Calculated properties

ordered Hf$_{0.5}$Ti$_{0.5}$Zn [P4/mmm] / DFT-r2SCAN / resistivity times mean free path along worst axis: 38.7 ×10⁻¹⁶ Ω m²
Ir$_3$InGa$_2$ [P4/mmm] / DFT-r2SCAN / resistivity times mean free path along worst axis: 15.8 ×10⁻¹⁶ Ω m²
YSc2N [R-3m] / DFT-r2SCAN / resistivity times mean free path along worst axis: 46.5 ×10⁻¹⁶ Ω m²
ScPdAs [P-62m] / DFT-r2SCAN / resistivity times mean free path along worst axis: 130 ×10⁻¹⁶ Ω m²